Simulation summary

Cu4SnTe4 (I-42m) | r2SCAN+SOC | unit cell volume 447.6 Å³ | number of formula units Z 2 | volume per atom 24.86 Å³
Au2SmSi2 (I4/mmm, no. 139) | r²SCAN | volume of the conventional unit cell 187.0 Å³ | number of formula units Z 2 | volume per atom 18.70 Å³
Al2GeSiO7 (Cm) | SevenNet-l3i5 (machine-learned potential) | cell volume V (Z = 2) 236.4 Å³
Ir2LaCa4ICl (I4/mcm, no. 140) | r²SCAN | unit cell volume (Z = 4) 996.8 Å³
CdPt2Cr (P4/mmm, no. 123) | BEEF-vdW | volume of the conventional unit cell 65.02 Å³ | number of formula units Z 1 | volume per atom 16.25 Å³
WHgCs2Cl6 (R-3m, no. 166) | r2SCAN+U+rVV10 | volume of the conventional unit cell (hexagonal axes, Z = 3) 1081 Å³ | volume per atom 36.03 Å³
Sn2Zn2SrBa (P-3m1, no. 164) | HSE12 | unit cell volume (6 atoms) 180.5 Å³
Zr5AsS4 (Immm) | r²SCAN | unit cell volume (Z = 2) 368.6 Å³
Y2CaSe4 (P2/m, no. 10) | r2SCAN+rVV10 | conventional cell volume 195.8 Å³ | number of formula units Z 1 | volume per atom 27.97 Å³
CuCeCsS3 (Cmcm, no. 63) | r2SCAN+rVV10 | unit cell volume (Z = 4) 631.9 Å³
GeBiSbTe4 (R3m, no. 160) | LDA | unit cell volume (hexagonal axes) 637.9 Å³ | number of atoms in the cell 21
BiSrCs (P4/nmm, no. 129) | optB88-vdW | unit cell volume 307.3 Å³ | number of formula units Z 2 | volume per atom 51.22 Å³
Rb2PbCd2S4 (C2/m) | HISS | unit-cell volume 514.1 Å³ | number of atoms in the cell 18 | volume per atom 28.56 Å³
CaPd2Sb (R-3m) | PET-OMAD-S (machine-learned potential) | volume of the unit cell (hexagonal axes, 12 atoms) 251.6 Å³
α-nickel(II) sulfide (P6_3/mmc, no. 194) | MACE-MPA-0 (machine-learned potential) | volume of the conventional unit cell 53.87 Å³ | number of atoms in the cell 4
Mo2RuSe4 (P-1, no. 2) | r2SCAN+rVV10 | unit cell volume 296.9 Å³ | number of formula units Z 2
Zr4CuAg (P4/mmm) | GGA-PBEsol | unit cell volume 117.8 Å³ | number of atoms in the cell 6
SnZrS4 (P2/m, no. 10) | PBE+D3(BJ) | unit cell volume 133.8 Å³ | number of formula units Z 1
MoZrN2 (Pnnm, no. 58) | GGA-PBEsol | unit cell volume 87.18 Å³ | number of formula units Z 2
SnPb2F6 (Cm, no. 8) | r²SCAN | cell volume V 315.0 Å³ | number of formula units Z 2
MoTi8Hf23O64 (Cm, no. 8) | r²SCAN | cell volume V 2089 Å³ | number of formula units Z 2 | volume per atom 10.88 Å³
LaHg2 (P6/mmm) | GGA-PBE | volume of the unit cell 80.97 Å³ | number of formula units Z 1
tantalum nitride (P6_3/mmc, no. 194) | GGA-PBEsol | volume of the unit cell (Z = 2) 41.75 Å³
Ca2PN3 (Cmc2_1, no. 36) | GGA-PBEsol | cell volume 327.4 Å³ | number of formula units Z 4 | volume per atom 13.64 Å³